alpha-OSn in P4/nmm, no. 129, potassium replacing tin (KSn)
functional: HSE06 hybrid DFT
remark: shallow levels aren't counted
stable charge state for all Fermi levels in the gap: -1 e

diamond cubic Si, aluminum–antimony defect pair (AlSi–SbSi)
functional: HSE06 hybrid DFT
remark: shallow levels aren't counted
stable charge state for all Fermi levels in the gap: 0 e

4H-CSi, boron–phosphorus defect pair (BSi–PSi)
functional: HSE06 hybrid DFT
remark: shallow levels aren't counted
stable charge state for all Fermi levels in the gap: 0 e